Calculated properties

Na2AgU2Se6 (C2/m) was studied in r²SCAN+rVV10, where its cohesive energy (E_coh) equals 4.31 eV/atom, its theoretical density equals 6.21 g/cm³ and its formation energy per atom including spin-orbit coupling equals -1.260 eV/atom.
Within r2SCAN, CuCa₃Sr (P2₁/m, monoclinic) is found to have a cohesive energy (E_coh) of 2.39 eV/atom and a theoretical density of 2.32 g/cm³.
CsNaRuF6 (P312) was studied in r2SCAN, where its cohesive energy (E_coh) equals 4.02 eV/atom and its theoretical density equals 3.42 g/cm³.
Within r²SCAN+rVV10, Pu2Cl3F (C2/m) is found to have a cohesive energy (E_coh) of 4.66 eV/atom, a theoretical density of 6.89 g/cm³ and a formation energy per atom including spin-orbit coupling of -2.535 eV/atom.